First-principles data

r2SCAN gives CaCu<sub>4</sub>P<sub>2</sub> (P4<sub>2</sub>/mnm) a density of electronic states at ε<sub>F</sub> of 0.17 per eV per atom. r2SCAN predicts that Y<sub>3</sub>Mg<sub>3</sub>Rh<sub>2</sub>Ag (P-62m) has a density of electronic states at ε<sub>F</sub> of 0.65 per eV per atom. r2SCAN+rVV10 gives CaIr<sub>4</sub>Bi<sub>12</sub> (Im-3) a density of electronic states at ε<sub>F</sub> of 0.27 per eV per atom. r2SCAN gives EuPb<sub>3</sub> (Pm-3m) a density of electronic states at ε<sub>F</sub> of 0.27 per eV per atom. r2SCAN gives Pt<sub>7</sub>Cu (Fm-3m) a density of electronic states at ε<sub>F</sub> of 1.16 per eV per atom. r2SCAN gives ZrNb<sub>3</sub>Ru<sub>4</sub> (Pmmm) a density of electronic states at ε<sub>F</sub> of 1.05 per eV per atom. r2SCAN predicts that ScZr<sub>2</sub>Sn<sub>2</sub> (P4/mbm) has a density of electronic states at ε<sub>F</sub> of 0.56 per eV per atom. r2SCAN predicts that Sc<sub>5</sub>Pt<sub>6</sub>Al (Immm) has a density of electronic states at ε<sub>F</sub> of 0.48 per eV per atom. r2SCAN predicts that Mg2FeGa3 (Cmcm) has a density of electronic states at ε<sub>F</sub> of 0.28 per eV per atom. r2SCAN+rVV10 gives NiSe4 (P21/c) a density of electronic states at ε<sub>F</sub> of 0.50 per eV per atom. r2SCAN gives TiTaCo<sub>2</sub> (Fm-3m) a density of electronic states at ε<sub>F</sub> of 0.87 per eV per atom. r2SCAN gives CrMnRh<sub>4</sub>Al<sub>2</sub> (P4/mmm) a density of electronic states at ε<sub>F</sub> of 0.34 per eV per atom.